Calculations on RbNaThBr6 in P-31c with r2SCAN+rVV10 yield a Rb-site Vzz of 0.25 ×10²¹ V/m², a quadrupole asymmetry parameter for rubidium of 0.00, a Rb NQCC (absolute value) of 0.805 MHz, a highest-frequency Rb NQR line of 0.402 MHz, a Na-site Vzz of 0.009 ×10²¹ V/m² and a quadrupole asymmetry parameter for sodium of 0.00.